Calculated properties

[DFT (r2SCAN)] Mg4IrZn (I4/mcm), Pt substituting for Ir, 1 in 8: a-axis lattice constant = 6.446 Å, c-axis lattice parameter = 11.04 Å, average distance from the dopant site to its 10 nearest neighbors = 2.723 Å, volume change per atom = 0.241 %
[r2SCAN+D3(BJ)] Sr3Al2Ge4 (110) surface (#12), slab thickness = 7.9 Å: valence band maximum below the vacuum level = 2.93 eV
[DFT (r2SCAN)] Hf5C4O (#12): G = 184 GPa, Young's modulus = 440 GPa, Poisson ratio (ν) = 0.19, mass density = 12.8 g/cm^3, bulk modulus B = 240 GPa, universal anisotropy = 0.02
[HSE06+D3] GeCl3 (R-3), at 3 GPa: calculated direct band gap = 5.076 eV, median energy of optical transitions = 10.34 eV
[r2SCAN+rVV10] BaTe3 (barium tritelluride) (#113): G = 20 GPa, Young's modulus = 49 GPa
[PET-OMat-S (machine-learned potential)] Rh5CuAl4 (#123): min. optical phonon freq. at Γ (imag. as negative) = 72.45 cm-1
[DFT (r2SCAN)] YWMnSi2 (#119): first-neighbor distance r(Si–Si) = 2.43 Å, Mn–Si nearest-neighbor distance = 2.49 Å, W–Si nearest-neighbor distance = 2.49 Å, Y–Si nearest-neighbor distance = 3.04 Å
[r2SCAN+U] Ba4CrTa3O12 (#229): free-carrier plasma energy without interband screening = 2.59 eV, lowest plasmon energy = 1.53 eV, extent of the optically clear region above the plasmon energy = 2.03 eV, absorptance averaged over the solar spectrum in the opaque limit = 73 %, daylight transmittance of a 10 nm film = 96 %, mean interband ε″ (800–2500 nm) = 5.3